First-principles data

* CrPSe4 (P-1): r2SCAN+rVV10 bulk modulus K 20 GPa
* rhombohedral ordered In0.4Al0.6P (R3m, rhombohedral): DFT-PBEsol bulk modulus K 78 GPa
* DyFe2Al (P-3m1): DFT (r2SCAN) bulk modulus K 100 GPa
* orthorhombic Ba3In2Sn3 (Cmcm, orthorhombic): r2SCAN+rVV10 bulk modulus K 34 GPa
* orthorhombic Mg4La2PtCd (Amm2, orthorhombic): DFT (r2SCAN) bulk modulus K 51 GPa
* tetragonal UOs2Si2 (I4/mmm, tetragonal): DFT-PBEsol bulk modulus K 213 GPa
* tetragonal ordered Ge0.5Si0.5S2 (I-4, tetragonal): DFT (r2SCAN) bulk modulus K 27 GPa
* trigonal Ba3Hf2ZrO9 (P-3m1, trigonal): DFT (r2SCAN) bulk modulus K 169 GPa
* tetragonal CaY2Mg3 (P4/mmm, tetragonal): DFT (r2SCAN) bulk modulus K 37 GPa
* tetragonal Ti2MoSn (P4/mmm, tetragonal): DFT-PBEsol bulk modulus K 151 GPa
* kusachiite (copper bismuth oxide): DFT (r2SCAN) bulk modulus K 61 GPa
* GaSiAs (Imm2): r2SCAN+rVV10 bulk modulus K 80 GPa
* cubic ytterbium dialuminide (YbAl2) (Fd-3m, cubic): DFT (r2SCAN) bulk modulus K 71 GPa; vs measured: bulk modulus 46.7 GPa (290 K)
* rhombohedral ZnIn2SnO6 (R3, rhombohedral): DFT (r2SCAN) bulk modulus K 179 GPa
* rhombohedral Cu3WSbTe3 (R3m, rhombohedral): DFT (r2SCAN) bulk modulus K 37 GPa
* tetragonal PdAu8 (I4/mmm, tetragonal): DFT (r2SCAN) bulk modulus K 159 GPa
* cubic Sr2RhTiO6 (Fm-3m, cubic): DFT (r2SCAN) bulk modulus K 189 GPa
* Na2Pt3Ga5 (Ibam): DFT (r2SCAN) bulk modulus K 89 GPa
* tetragonal ThTc2Si2 (I4/mmm, tetragonal): DFT (r2SCAN) bulk modulus K 157 GPa
* orthorhombic CaGe2O5: DFT (r2SCAN) bulk modulus K 167 GPa
* monoclinic BaSr2Pb3Se4S2 (C2, monoclinic): DFT-PBEsol bulk modulus K 50 GPa
* AuSnSb2 (Cmmm): DFT (LDA) bulk modulus K 77 GPa
* orthorhombic ordered Mg0.5Hg0.5Se (Pmn2_1, orthorhombic): r2SCAN+rVV10 bulk modulus K 51 GPa
* LiInGeSe4 (I-4): PET-OMat-S (machine-learned potential) bulk modulus K 21 GPa
* tetragonal Ir3Si (I4/mcm, tetragonal): DFT (r2SCAN) bulk modulus K 321 GPa
* orthorhombic Ag3Zn5 (Cmmm, orthorhombic): DFT (r2SCAN) bulk modulus K 105 GPa
* K4Na3LiSi8 (P21/c): DFT (r2SCAN) bulk modulus K 19 GPa
* tetragonal CsAl(NH2)4 (P4/n, tetragonal): r2SCAN+rVV10 bulk modulus K 20 GPa
* Pd5AgP (P4/mmm): DFT (r2SCAN) bulk modulus K 165 GPa
* monoclinic Gd6As2P3Te (C2/m, monoclinic): DFT-PBEsol bulk modulus K 80 GPa
* cubic LiGa4GeSb3 (P-43m, cubic): r2SCAN+D4 bulk modulus K 56 GPa
* orthorhombic ScPdZn (Cmcm, orthorhombic): DFT (r2SCAN) bulk modulus K 114 GPa